Calculations on melilite-type Ho$_{2}$Be$_{2}$SiO$_{7}$ with r²SCAN shifted to the HSE06 gap yield a zero-frequency electronic refractive index of 1.79, a clamped-ion dielectric permittivity ε(∞) of 3.22, a refractive index n (λ = 589 nm) of 1.81, a long-wavelength birefringence of 0.030, a birefringence (λ = 589 nm) of 0.032 and an Abbe value of 67.

Calculations on Sr$_{4}$BiAsO (space group I4mm) with r²SCAN shifted to the HSE06 gap with spin–orbit coupling yield a zero-frequency electronic refractive index of 2.73, a clamped-ion dielectric permittivity ε(∞) of 7.47, a refractive index n (λ = 589 nm) of 3.20, a long-wavelength birefringence of 0.076, a birefringence (λ = 589 nm) of 0.016 and a direct absorption edge (α = 1 μm⁻¹) of 1.38 eV.

Calculations on NaTl(BH$_{4}$)$_{2}$ (space group R$\bar{3}$m) with r²SCAN shifted to the HSE06 gap with spin–orbit coupling yield a zero-frequency electronic refractive index of 1.78, a clamped-ion dielectric permittivity ε(∞) of 3.17, a refractive index n (λ = 589 nm) of 1.82, a long-wavelength birefringence of 0.009, a birefringence (λ = 589 nm) of 0.012 and an Abbe value of 28.

Calculations on NaMoF$_{6}$ (space group C2/m) with r²SCAN+U shifted to the HSE06 gap yield a zero-frequency electronic refractive index of 1.51, a clamped-ion dielectric permittivity ε(∞) of 2.28, a refractive index n (λ = 589 nm) of 1.54, a long-wavelength birefringence of 0.016, a birefringence (λ = 589 nm) of 0.011 and a direct absorption edge (α = 1 μm⁻¹) of 2.30 eV.

With r²SCAN+rVV10 shifted to the HSE06 gap, we obtain for Na$_{2}$CePrSe$_{4}$ (space group P2/m) a zero-frequency electronic refractive index of 2.20, a clamped-ion dielectric permittivity ε(∞) of 4.82, a refractive index n (λ = 589 nm) of 2.28, a long-wavelength birefringence of 0.112, a birefringence (λ = 589 nm) of 0.134 and a direct absorption edge (α = 1 μm⁻¹) of 2.88 eV.

Calculations on RbBiSeS (space group R3m) with r²SCAN+rVV10 shifted to the HSE06 gap yield a zero-frequency electronic refractive index of 2.83, a clamped-ion dielectric permittivity ε(∞) of 8.00, a refractive index n (λ = 589 nm) of 3.24, a long-wavelength birefringence of 0.240, a birefringence (λ = 589 nm) of 0.409 and a direct absorption edge (α = 1 μm⁻¹) of 2.48 eV.

Calculations on GaO (space group P4$_{1}$2$_{1}$2) with r²SCAN shifted to the HSE06 gap yield a zero-frequency electronic refractive index of 1.89, a clamped-ion dielectric permittivity ε(∞) of 3.58, a refractive index n (λ = 589 nm) of 1.94, a long-wavelength birefringence of 0.088, a birefringence (λ = 589 nm) of 0.095 and an Abbe value of 23.

Calculations on (NH$_{4}$)$_{2}$MoF$_{6}$ (space group P$\bar{3}$m1) with r²SCAN+U+rVV10 shifted to the HSE06 gap yield a zero-frequency electronic refractive index of 1.57, a clamped-ion dielectric permittivity ε(∞) of 2.48, a refractive index n (λ = 589 nm) of 1.59, a long-wavelength birefringence of 0.005, a birefringence (λ = 589 nm) of 0.011 and a direct absorption edge (α = 1 μm⁻¹) of 5.39 eV.

Calculations on AgScTe$_{2}$ (space group P$\bar{3}$m1) with r²SCAN shifted to the HSE06 gap with spin–orbit coupling yield a zero-frequency electronic refractive index of 3.49, a clamped-ion dielectric permittivity ε(∞) of 12.2, a refractive index n (λ = 589 nm) of 4.34, a long-wavelength birefringence of 0.069, a birefringence (λ = 589 nm) of 0.844 and a direct absorption edge (α = 1 μm⁻¹) of 1.46 eV.

Calculations on KAcSiS$_{4}$ (space group P2$_{1}$/m) with r²SCAN+rVV10 shifted to the HSE06 gap yield a zero-frequency electronic refractive index of 2.12, a clamped-ion dielectric permittivity ε(∞) of 4.52, a refractive index n (λ = 589 nm) of 2.19, a long-wavelength birefringence of 0.058, a birefringence (λ = 589 nm) of 0.068 and an Abbe value of 23.

With r²SCAN+U shifted to the HSE06 gap, we obtain for Sr2Mn2SnO8 (space group C2/m) a zero-frequency electronic refractive index of 2.06, a clamped-ion dielectric permittivity ε(∞) of 4.26, a refractive index n (λ = 589 nm) of 2.14, a long-wavelength birefringence of 0.145, a birefringence (λ = 589 nm) of 0.177 and an Abbe value of 17.

Calculations on Na3ScSb2Te6 (space group C2/m) with r²SCAN+rVV10 shifted to the HSE06 gap yield a zero-frequency electronic refractive index of 3.51, a clamped-ion dielectric permittivity ε(∞) of 12.3, a refractive index n (λ = 589 nm) of 4.30, a long-wavelength birefringence of 0.653, a birefringence (λ = 589 nm) of 0.922 and a direct absorption edge (α = 1 μm⁻¹) of 1.80 eV.

Calculations on Sb$_{6}$O$_{7}$(SO$_{4}$)$_{2}$ (space group Ccc2) with r²SCAN shifted to the HSE06 gap yield a zero-frequency electronic refractive index of 2.01, a clamped-ion dielectric permittivity ε(∞) of 4.03, a refractive index n (λ = 589 nm) of 2.06, a long-wavelength birefringence of 0.049, a birefringence (λ = 589 nm) of 0.055 and an Abbe value of 27.

With r²SCAN shifted to the HSE06 gap, we obtain for CsY(CO$_{3}$)$_{2}$ (space group C2/c) a zero-frequency electronic refractive index of 1.67, a clamped-ion dielectric permittivity ε(∞) of 2.78, a refractive index n (λ = 589 nm) of 1.68, a long-wavelength birefringence of 0.094, a birefringence (λ = 589 nm) of 0.098 and an Abbe value of 60.

With r²SCAN+U shifted to the HSE06 gap, we obtain for CaFeCmHfO$_{6}$ (space group F$\bar{4}$3m) a zero-frequency electronic refractive index of 2.12, a clamped-ion dielectric permittivity ε(∞) of 4.48, a refractive index n (λ = 589 nm) of 2.17, an Abbe value of 28, a direct absorption edge (α = 1 μm⁻¹) of 3.80 eV and a calculated excess of the optical onset over the energy gap of 0.08 eV.

Calculations on PdN$_{2}$O$_{2}$ (space group R$\bar{3}$m) with r²SCAN+rVV10 shifted to the HSE06 gap yield a zero-frequency electronic refractive index of 2.29, a clamped-ion dielectric permittivity ε(∞) of 5.24, a refractive index n (λ = 589 nm) of 2.45, a long-wavelength birefringence of 0.412, a birefringence (λ = 589 nm) of 0.521 and an Abbe value of 10.

Calculations on K$_{3}$NpO$_{2}$F$_{5}$ (space group I4$_{1}$/a) with r²SCAN shifted to the HSE06 gap yield a zero-frequency electronic refractive index of 1.54, a clamped-ion dielectric permittivity ε(∞) of 2.37, a refractive index n (λ = 589 nm) of 1.55, a long-wavelength birefringence of 0.063, a birefringence (λ = 589 nm) of 0.064 and an Abbe value of 58.

Calculations on C11H10BrF3N2O3S (space group P-1) with r²SCAN+rVV10 shifted to the HSE06 gap yield a zero-frequency electronic refractive index of 1.69, a clamped-ion dielectric permittivity ε(∞) of 2.87, a refractive index n (λ = 589 nm) of 1.73, a long-wavelength birefringence of 0.364, a birefringence (λ = 589 nm) of 0.400 and an Abbe value of 31.

With r²SCAN shifted to the HSE06 gap, we obtain for LiGeBS4 (space group I-4) a zero-frequency electronic refractive index of 2.30, a clamped-ion dielectric permittivity ε(∞) of 5.29, a refractive index n (λ = 589 nm) of 2.39, a long-wavelength birefringence of 0.028, a birefringence (λ = 589 nm) of 0.024 and an Abbe value of 19.

Calculations on MgP$_{2}$ (space group Pna2$_{1}$) with r²SCAN shifted to the HSE06 gap yield a zero-frequency electronic refractive index of 2.60, a clamped-ion dielectric permittivity ε(∞) of 6.78, a refractive index n (λ = 589 nm) of 2.88, a long-wavelength birefringence of 0.187, a birefringence (λ = 589 nm) of 0.301 and a direct absorption edge (α = 1 μm⁻¹) of 2.32 eV.

With r²SCAN shifted to the HSE06 gap, we obtain for Sm$_{3}$MnGaS$_{7}$ (space group P6$_{3}$) a zero-frequency electronic refractive index of 2.52, a clamped-ion dielectric permittivity ε(∞) of 6.33, a refractive index n (λ = 589 nm) of 2.66, a long-wavelength birefringence of 0.037, a birefringence (λ = 589 nm) of 0.064 and an Abbe value of 12.

Calculations on C$_{7}$H$_{4}$O$_{3}$S (space group P2$_{1}$/c) with r²SCAN+rVV10 shifted to the HSE06 gap yield a zero-frequency electronic refractive index of 1.85, a clamped-ion dielectric permittivity ε(∞) of 3.42, a refractive index n (λ = 589 nm) of 1.91, a long-wavelength birefringence of 0.539, a birefringence (λ = 589 nm) of 0.607 and an Abbe value of 20.

Calculations on NaLiAg$_{2}$Cl$_{4}$ (space group Pmn2$_{1}$) with r²SCAN+rVV10 shifted to the HSE06 gap yield a zero-frequency electronic refractive index of 1.87, a clamped-ion dielectric permittivity ε(∞) of 3.50, a refractive index n (λ = 589 nm) of 1.91, a long-wavelength birefringence of 0.011, a birefringence (λ = 589 nm) of 0.012 and an Abbe value of 32.

With r²SCAN shifted to the HSE06 gap, we obtain for Li$_{2}$Ca$_{2}$Si$_{2}$O$_{7}$ (space group P6$_{1}$22) a zero-frequency electronic refractive index of 1.63, a clamped-ion dielectric permittivity ε(∞) of 2.66, a refractive index n (λ = 589 nm) of 1.64, a long-wavelength birefringence of 0.015, a birefringence (λ = 589 nm) of 0.016 and an Abbe value of 66.

With r²SCAN+U+rVV10 shifted to the HSE06 gap, we obtain for Bi$_{3}$Mn$_{4}$O$_{12}$(NO$_{3}$) (space group P312) a zero-frequency electronic refractive index of 2.40, a clamped-ion dielectric permittivity ε(∞) of 5.78, a refractive index n (λ = 589 nm) of 2.57, a long-wavelength birefringence of 0.137, a birefringence (λ = 589 nm) of 0.152 and a direct absorption edge (α = 1 μm⁻¹) of 2.63 eV.

Calculations on KCaSiO$_{3}$(OH) (space group P2$_{1}$) with r²SCAN shifted to the HSE06 gap yield a zero-frequency electronic refractive index of 1.62, a clamped-ion dielectric permittivity ε(∞) of 2.61, a refractive index n (λ = 589 nm) of 1.63, a long-wavelength birefringence of 0.017, a birefringence (λ = 589 nm) of 0.017 and an Abbe value of 66.

Calculations on C$_{18}$H$_{8}$F$_{6}$N$_{2}$ (space group P2$_{1}$/c) with r²SCAN+rVV10 shifted to the HSE06 gap yield a zero-frequency electronic refractive index of 1.81, a clamped-ion dielectric permittivity ε(∞) of 3.29, a refractive index n (λ = 589 nm) of 1.92, a long-wavelength birefringence of 0.219, a birefringence (λ = 589 nm) of 0.345 and an Abbe value of 7.8.

With r²SCAN+U shifted to the HSE06 gap, we obtain for LaCrF$_{6}$ (space group Fm$\bar{3}$m) a zero-frequency electronic refractive index of 1.43, a clamped-ion dielectric permittivity ε(∞) of 2.04, a refractive index n (λ = 589 nm) of 1.44, an Abbe value of 69, a direct absorption edge (α = 1 μm⁻¹) of 6.87 eV and a calculated excess of the optical onset over the energy gap of 0.87 eV.

Calculations on CsPmCdTe$_{3}$ (space group Cmcm) with r²SCAN+rVV10 shifted to the HSE06 gap yield a zero-frequency electronic refractive index of 2.55, a clamped-ion dielectric permittivity ε(∞) of 6.48, a refractive index n (λ = 589 nm) of 2.86, a long-wavelength birefringence of 0.153, a birefringence (λ = 589 nm) of 0.308 and a direct absorption edge (α = 1 μm⁻¹) of 2.29 eV.

With r²SCAN+rVV10 shifted to the HSE06 gap, we obtain for Na$_{3}$Sc$_{3}$PaSe$_{8}$ (space group R$\bar{3}$m) a zero-frequency electronic refractive index of 2.43, a clamped-ion dielectric permittivity ε(∞) of 5.91, a refractive index n (λ = 589 nm) of 2.39, a long-wavelength birefringence of 0.251, a birefringence (λ = 589 nm) of 0.131 and a direct absorption edge (α = 1 μm⁻¹) of 1.64 eV.

With r²SCAN+rVV10 shifted to the HSE06 gap, we obtain for C$_{5}$H$_{9}$N$_{2}$O$_{8}$Sm (space group C222$_{1}$) a zero-frequency electronic refractive index of 1.58, a clamped-ion dielectric permittivity ε(∞) of 2.49, a refractive index n (λ = 589 nm) of 1.59, a long-wavelength birefringence of 0.064, a birefringence (λ = 589 nm) of 0.066 and an Abbe value of 50.

With r²SCAN shifted to the HSE06 gap, we obtain for Lu(OH)Se (space group P2$_{1}$/m) a zero-frequency electronic refractive index of 2.27, a clamped-ion dielectric permittivity ε(∞) of 5.14, a refractive index n (λ = 589 nm) of 2.36, a long-wavelength birefringence of 0.248, a birefringence (λ = 589 nm) of 0.302 and an Abbe value of 18.